We ran revTPSS on CsTmZnTe₃ (cesium thulium zinc telluride) (No. 63) and found that its volume of the unit cell is 857.3 Å³ and its number of formula units Z is 4.
We ran DFT-LDA on Nd₂CuO₄ (neodymium copper oxide) (No. 139) and found that its unit-cell volume is 172.4 Å³, its number of formula units Z is 2 and its volume per atom is 12.32 Å³.
When Ba₂Ag₉Al₈ intermetallic (No. 166) is calculated with r2SCAN meta-GGA, the unit cell volume (hexagonal axes, Z = 3) is 1119 Å³.
When La₄Cu₆MgS₁₀ (lanthanum copper magnesium sulfide) (No. 2) is calculated with r2SCAN meta-GGA, the unit cell volume (Z = 1) is 407.6 Å³ and the volume per atom is 19.41 Å³.
We ran HSE06 hybrid DFT on ScTiCu₄Al₂ intermetallic (No. 123) and found that its unit cell volume (8 atoms) is 113.6 Å³ and its volume per atom is 14.20 Å³.
We ran TPSS on cubic perovskite CaZrO₃ and found that its unit cell volume is 70.35 Å³ and its number of atoms in the cell is 5.
We ran AM05 on ZrSn₂GeO₈ (No. 82) and found that its conventional cell volume is 262.0 Å³, its number of formula units Z is 2 and its volume per atom is 10.92 Å³.
When Tl₂AsBi (No. 122) is calculated with DFT-LDA, the unit cell volume is 544.0 Å³ and the number of formula units Z is 4.